Computed values

formula & symmetry & method & remark & total magnetic moment per formula unit [μB] \\
\hline
orthorhombic CaMnCO4 & #37 & PBE+U & - & 0.00 \\
monoclinic Tl3FeI5 & #11 & r²SCAN+U+rVV10 & the magnetic order is undecided & 1.33 \\